First-principles data

1. MnTa (Pm-3m, cubic), double counting: fixed, bands: r2scan, kelvin: 600, wavelength: 5000: r2SCAN+DMFT at 600 K with a fixed double counting energy gap of the paramagnetic phase in the DMFT optical-response calculation 0.0 eV, DMFT-calculated reflectivity R at λ = 5000 nm 95 %, DMFT-calculated linear absorption coefficient for 5000 nm light 42.9 per μm, optical spectral weight ratio SW_DMFT/SW_band (0.5 eV cutoff) 95 %, share of incident solar energy absorbed by a flat surface in DMFT 42 %, daylight transmittance of a 10 nm film of the metal from dynamical mean-field theory 10 %
2. Co3Mn3Sb4Te2 (P-3m1, trigonal), double counting: fixed, bands: r2scan, kelvin: 600, wavelength: 5000: r2SCAN+DMFT at 600 K with no U on the anions and a fixed double counting energy gap of the paramagnetic phase in the DMFT optical-response calculation 0.0 eV, DMFT-calculated reflectivity R at λ = 5000 nm 82 %, DMFT-calculated linear absorption coefficient for 5000 nm light 24.8 per μm, optical spectral weight ratio SW_DMFT/SW_band (0.5 eV cutoff) 69 %, share of incident solar energy absorbed by a flat surface in DMFT 46 %, daylight transmittance of a 10 nm film of the metal from dynamical mean-field theory 26 %